Computed values

* InSeS [P21/c]: r²SCAN+rVV10 electron density-of-states effective mass 1.0 m_0, Nc at 300 K 2.7e+19 cm^-3, energy distance from the lowest conduction band to the next 0.45 eV, hole mass 1.1 m_0, density of states effective mass of holes 2.4 m_0, effective density of states in the valence band at 300 K 9.1e+19 cm^-3
* RaLaZnRuO6 [Cm]: DFT-r2SCAN electron density-of-states effective mass 4.6 m_0, Nc at 300 K 2.4e+20 cm^-3, energy distance to the next-lowest conduction band with the same spin orientation 0.03 eV, hole mass 9.3 m_0, density of states effective mass of holes 15 m_0, effective density of states in the valence band at 300 K 1.5e+21 cm^-3